First-principles data

- Y2ZnSe4 (space group Fd-3m), Zn on Se's site, in the growth that favours it most: r²SCAN+rVV10 with HSE06 band edges formation energy E_f of the defect with charge +2 for a Fermi level at the top of the valence band -0.16 eV, formation energy E_f of the defect with charge +1 for a Fermi level at the top of the valence band 0.84 eV, formation energy E_f of the defect with charge 0 for a Fermi level at the top of the valence band 1.89 eV
- beta-Ba2TiO4, potassium-on-barium substitution, lattice site 4e (0.31, 0.16, 0.07), growth environment where the defect forms most readily: r²SCAN with HSE06 band edges formation energy E_f of the defect with charge 0 for a Fermi level at the top of the valence band 1.17 eV, formation energy E_f of the defect with charge -1 for a Fermi level at the top of the valence band 2.26 eV
- AuSeO3 (space group P-1), chlorine-on-oxygen substitution, 2i, frac. coords. 0.39 0.06 0.82, atomic μ fixed by the host's decomposition phases: r²SCAN+rVV10 with HSE06 band edges (remark: further charges may be stable) formation energy E_f of the defect with charge +1 for a Fermi level at the top of the valence band 0.97 eV, formation energy E_f of the defect with charge -1 for a Fermi level at the top of the valence band 4.40 eV
- Sr3(BO3)P (space group P63/mmc), phosphorus-on-oxygen antisite, growth conditions most conducive to defect formation: r²SCAN with HSE06 band edges (remark: further charges may be stable) formation energy E_f of the defect with charge +3 for a Fermi level at the top of the valence band 0.12 eV, formation energy E_f of the defect with charge +2 for a Fermi level at the top of the valence band 0.65 eV, formation energy E_f of the defect with charge +1 for a Fermi level at the top of the valence band 0.96 eV, formation energy E_f of the defect with charge 0 for a Fermi level at the top of the valence band 2.68 eV, formation energy E_f of the defect with charge -1 for a Fermi level at the top of the valence band 4.27 eV